| crystal | space group | case | functional | remark | result |
|---|---|---|---|---|---|
| m-hafnium dioxide | - | complex formed by F in an interstitial position and substitutional C on the O site | PBE0 | C_O–F_i(+4) can rearrange into a lower defect; C_O–F_i(+3) can rearrange into a lower defect; C_O–F_i can rearrange into a lower defect | ε(+4/+3) − E_v 2.23 eV |
| Sr2RhTaO6 | I4/m | F on O's site, site 8h at 0.22 0.29 0 | HSE06 hybrid DFT | further charges may be stable | ε(+1/0) − E_v 2.16 eV; E_c − ε(+1/0) 0.86 eV |
| non-crystalline ZrO (atomic ratio Zr:O = 33.3:66.7) | - | C in an interstitial position, mean of the individual site values | r2SCAN meta-GGA | the same calculation in HSE06 failed its lab check; a learned potential made the glass | ε(-2/-4) − E_v 3.21 eV; ε(+2/-1) − E_v 2.86 eV; ε(+2/-2) − E_v 2.84 eV; ε(+2/-4) − E_v 2.96 eV |
| Be2MgS3 | Cc | Be interstitial | DD-RSH-CAM | - | ε(+2/0) − E_v 3.76 eV; E_c − ε(+2/0) 1.12 eV; ε(0/-1) − E_v 4.22 eV; E_c − ε(0/-1) 0.65 eV; ε(-1/-2) − E_v 4.50 eV; E_c − ε(-1/-2) 0.37 eV |
| Ag2AlGaTe4 | I-4 | substitutional F on the Te site | r2SCAN+rVV10 with HSE06 band edges | - | ε(+1/-1) − E_v 0.68 eV; E_c − ε(+1/-1) 0.96 eV |
| CaGeMg3N4 | Cm | Ca vacancy | DD-RSH-CAM | - | ε(-1/-2) − E_v 1.53 eV; E_c − ε(-1/-2) 1.37 eV |
| AsInLi4O6 | C2 | substitutional Mo on the As site | HSE06 hybrid DFT | - | ε(+1/0) − E_v 2.61 eV; E_c − ε(+1/0) 2.28 eV; ε(0/-1) − E_v 3.45 eV; E_c − ε(0/-1) 1.44 eV; ε(-1/-2) − E_v 4.36 eV; E_c − ε(-1/-2) 0.54 eV |
| Mg3TeO6 | R3 | Li on Mg's site, site 3a at 0 0 0.49 | r2SCAN with HSE06 band edges | further charges may be stable | ε(0/-1) − E_v 1.81 eV; E_c − ε(0/-1) 3.22 eV |
| AgBiCl2S | Cmcm | Ag-on-Bi antisite defect | DD-RSH-CAM | further charges may be stable | ε(0/-1) − E_v 0.00 eV; E_c − ε(0/-1) 2.52 eV; ε(-1/-2) − E_v 0.03 eV; E_c − ε(-1/-2) 2.49 eV |
| GeO14Ti3Y4 | R-3m | substitutional Nb on the Ti site | r2SCAN with HSE06 band edges | - | ε(0/-1) − E_v 3.85 eV; E_c − ε(0/-1) 0.64 eV |
| In4O12Sn3 | P1 | H in an interstitial position | r2SCAN with HSE06 band edges | - | ε(+1/0) − E_v 2.74 eV; E_c − ε(+1/0) 0.01 eV |
| Hf2N2S | Immm | substitutional F on the S site | r2SCAN with HSE06 band edges | - | ε(+1/0) − E_v 2.45 eV; E_c − ε(+1/0) 0.76 eV; ε(0/-1) − E_v 2.82 eV; E_c − ε(0/-1) 0.38 eV |
| diindium tritelluride (In2Te3) | I41md | Te interstitial | r2SCAN+rVV10 with HSE06 band edges | further charges may be stable | ε(0/-2) − E_v 1.49 eV; E_c − ε(0/-2) 0.43 eV |
| barium magnesium carbonate (BaMg(CO3)2) | R-3c | substitutional Li on the Mg site | DD-RSH-CAM | further charges may be stable | ε(0/-1) − E_v 2.04 eV; E_c − ε(0/-1) 7.03 eV |
| Ca2O3Sr | P-3m1 | Sr vacancy | HSE06 hybrid DFT | - | ε(-1/-2) − E_v 0.74 eV; E_c − ε(-1/-2) 4.26 eV |
| CaP2Sr2 | Ibam | substitutional Li on the Ca site | HSE06 hybrid DFT | - | ε(+1/-1) − E_v 0.52 eV; E_c − ε(+1/-1) 1.44 eV |
| GeSb4S7 | P21/m | Ge vacancy | HSE06 hybrid DFT | - | ε(+2/-2) − E_v 0.65 eV; E_c − ε(+2/-2) 0.98 eV |
| Al2BiSb | I-42d | interstitial H | r2SCAN+rVV10 with HSE06 band edges | - | ε(+1/-1) − E_v 0.33 eV; E_c − ε(+1/-1) 0.93 eV |
| orthorhombic lanthanum orthotantalate | - | substitutional N on the O site, on the 4a site, fractional coordinates 0, 0.47, 0.39 | HSE06 hybrid DFT | The perfect crystal gains by a distortion that a defect or a carrier set off in another calculation, so it is probably unstable at 0 K, and these numbers are for the undistorted form | ε(+3/+2) − E_v 1.23 eV; E_c − ε(+3/+2) 3.73 eV |
| bridgmanite (magnesium metasilicate) | - | Mg-on-Si antisite defect | HSE06 hybrid DFT | further charges may be stable | ε(-1/-2) − E_v 1.13 eV; E_c − ε(-1/-2) 6.80 eV |
| BeCdSe2 | Pna21 | Se vacancy, on the 4a site, fractional coordinates 0.11, 0.15, 0.6 | HSE06 hybrid DFT | - | ε(+2/0) − E_v 1.34 eV; E_c − ε(+2/0) 1.48 eV |
| AlSb3Sr3 | Cmce | substitutional Te on the Sb site, on the 16g position, fractional coordinates 0.16, 0.21, 0.62 | r2SCAN+rVV10 with HSE06 band edges | further charges may be stable | ε(+1/0) − E_v 1.00 eV; E_c − ε(+1/0) 0.02 eV |
| rhombohedral lanthanum aluminum oxide | - | complex formed by H in an interstitial position and a La vacancy | r2SCAN meta-GGA | v_La–H_i(-4) is lower with its parts further apart; at or just beyond a band edge in HSE06 | ε(-2/-4) − E_v 4.60 eV |
| Hf3O8Ti | P-1 | O interstitial | r2SCAN with HSE06 band edges | - | ε(+2/+1) − E_v 0.66 eV; E_c − ε(+2/+1) 3.92 eV; ε(+1/0) − E_v 1.13 eV; E_c − ε(+1/0) 3.46 eV; ε(0/-2) − E_v 2.21 eV; E_c − ε(0/-2) 2.38 eV |
| Bi12GeO20 | I23 | Sn on Bi's site | HSE06 hybrid DFT | - | ε(+1/-1) − E_v 2.11 eV; E_c − ε(+1/-1) 1.51 eV |
| 1T-zirconium(IV) selenide | - | substitutional Ho on the Zr site | r2SCAN+rVV10 with HSE06 band edges | 4f levels left out | ε(0/-1) − E_v 0.01 eV; E_c − ε(0/-1) 0.96 eV |
| copper cadmium germanium selenide (Cu2CdGeSe4) | Pmn21 | Cu-on-Cd antisite defect | DD-RSH-CAM | - | ε(0/-1) − E_v 0.61 eV; E_c − ε(0/-1) 0.74 eV |
| Ba3N2OZn | P4/mmm | substitutional Li on the Zn site | DD-RSH-CAM | - | ε(0/-1) − E_v 0.83 eV; E_c − ε(0/-1) 0.94 eV |
| yttrium(III) carbonate (Y2(CO3)3) | I213 | O interstitial | DD-RSH-CAM | further charges may be stable | ε(+2/+1) − E_v 1.80 eV; E_c − ε(+2/+1) 8.65 eV; ε(+1/0) − E_v 3.69 eV; E_c − ε(+1/0) 6.77 eV |
| orthorhombic silicon(IV) selenide | - | substitutional N on the Se site | HSE06 hybrid DFT | further charges may be stable | ε(+1/0) − E_v 0.32 eV; E_c − ε(+1/0) 2.38 eV; ε(0/-1) − E_v 0.71 eV; E_c − ε(0/-1) 1.99 eV |
| In2Se6Zn3 | R3 | In vacancy, on the 3a site, fractional coordinates 0, 0, 0.5 | HSE06 hybrid DFT | further charges may be stable | ε(-2/-3) − E_v 1.61 eV; E_c − ε(-2/-3) 0.27 eV |
| Ba2Nb2O7 | Cmc21 | H in an interstitial position | DD-RSH-CAM | - | ε(+1/0) − E_v 4.29 eV; E_c − ε(+1/0) 1.16 eV; ε(0/-1) − E_v 4.80 eV; E_c − ε(0/-1) 0.65 eV |